Simulation summary

Task: estimate the r2SCAN+rVV10 result for Au<sub>4</sub>MoTe<sub>4</sub> [P1, No. 1].
Answer: volume of the unit cell (Z = 8) 1709 Å³

Q: What does MACE-MPA-0 (machine-learned potential) give for LaMnGa<sub>2</sub> [P4/mmm, No. 123]?
A: The unit cell volume is 80.72 Å³, the number of formula units Z is 1 and the volume per atom is 20.18 Å³.

Q: What does DFT-LDA give for CaAuAl [P4/nmm, No. 129]?
A: The cell volume V is 126.2 Å³ and the number of formula units Z is 2.

Q: What does r2SCAN meta-GGA give for YAl4N5 [Cmmm]?
A: The unit cell volume (Z = 2) is 205.8 Å³.

Q: What does r2SCAN meta-GGA give for VO [P-62m] (remark: doubtful: the run may have ended in a false, metastable or unconverged electronic or spin state)?
A: The volume of the unit cell (Z = 3) is 58.48 Å³ and the volume per atom is 9.748 Å³.

Task: estimate the DFT (PBE) result for rock-salt YAs [Fm-3m, No. 225].
Answer: volume of the conventional unit cell (8 atoms) 198.6 Å³

Q: What does r2SCAN meta-GGA give for GdY<sub>17</sub>FeGa<sub>5</sub>O<sub>36</sub> [Cm, No. 8]?
A: The unit cell volume (120 atoms) is 1596 Å³.

Task: estimate the vdW-DF3-opt1 result for TaNb<sub>3</sub>V<sub>4</sub>Al<sub>4</sub> [Pmm2, No. 25].
Answer: unit cell volume 184.0 Å³, number of formula units Z 1 and volume per atom 15.34 Å³